First-principles data

| Compound | Space group | Case | Method | Median free path (heat carriers) [nm] | Median speed (heat carriers) [km/s] | Median lifetime (heat carriers) [ps] |
|---|---|---|---|---|---|---|
| elemental chromium | Pm-3n | temperature: 300 K | r2SCAN | 86 | 3.3 | 26 |
| GaRhS3 | Pnma | temperature: 300 K | r2SCAN | 100 | 2.4 | 39 |
| BaLa2Se4 | I-42d | at 600 K | r2SCAN+rVV10 | 6.1 | 2.0 | 2.9 |
| BeTe2Zn | Pmn21 | temperature: 600 K | r2SCAN+rVV10 | 130 | 2.2 | 53 |
| ClO3SeSm | Pnma | temperature: 300 K | r2SCAN | 16 | 2.2 | 6.3 |
| PrSc3(BO3)4 | C2/c | at 600 K | r2SCAN | 2.4 | 2.3 | 1.1 |
| AuInZr | F-43m | temperature: 600 K | r2SCAN | 37 | 2.2 | 14 |
| Cr2MnO6Zn | R3 | temperature: 300 K | r2SCAN+U | 95 | 4.1 | 18 |
| θ-aluminum(III) oxide | C2/m | temperature: 600 K | r2SCAN | 16 | 5.2 | 2.9 |
| Mg6NiO8 | Fm-3m | temperature: 600 K | r2SCAN+U | 17 | 5.1 | 3.3 |
| Ge3Si | P-4m2 | at 600 K | r2SCAN | 190 | 2.9 | 55 |
| lithium platinate | C2/m | temperature: 300 K | r2SCAN | 20 | 2.9 | 6.0 |
| Y2Cu(SO4)2(TeO3)2 | P-1 | at 300 K | r2SCAN | 18 | 2.5 | 6.1 |
| BaP2Se8Sn | P-3 | temperature: 300 K | r2SCAN+rVV10 | 2.9 | 1.5 | 2.2 |
| Ba3Mn2O6 | I4/mmm | at 300 K | r2SCAN+U | 21 | 2.7 | 6.9 |
| 2H-silver aluminium oxide | - | temperature: 300 K | r2SCAN | 44 | 5.1 | 12 |
| stibnite diantimony trisulfide | - | temperature: 300 K | r2SCAN+rVV10 | 14 | 1.8 | 8.6 |
| Ba4ZrAs4 | P42/nmc | at 300 K | r2SCAN+rVV10 | 30 | 1.7 | 14 |
| AsRuTa | F-43m | temperature: 300 K | r2SCAN | 59 | 2.6 | 20 |
| SSe2Zr | P21/m | temperature: 300 K | r2SCAN+rVV10 | 13 | 2.2 | 5.5 |
| GaInS3 | P61 | temperature: 600 K | r2SCAN | 57 | 2.0 | 25 |
| NiAs-type nickel monoselenide | - | temperature: 300 K | r2SCAN | 9.1 | 2.2 | 4.0 |
| KS4SiY | P21 | temperature: 300 K | r2SCAN | 14 | 2.4 | 5.0 |
| O10Te2V2Zn | P-1 | temperature: 600 K | r2SCAN | 4.3 | 2.7 | 1.7 |